r²SCAN with HSE06 band edges gives O on N's site in Ga2AlN3 in Imm2 (site 4d at 0 0.16 0.76) a (+/0) defect level above the top of the valence band of 3.73 eV and a donor ionization energy (+/0) of 0.04 eV.
r2SCAN gives Pd8Ag in I4/mmm (+3.6% biaxial strain in the (001) plane, other dimensions held) a N(E) within ~0.2 eV of E_F of 1.843 states/eV per atom, an E_strain of 39.88 meV/atom and a mean in-plane stress σ_∥ (positive = tensile) of 10.40 GPa.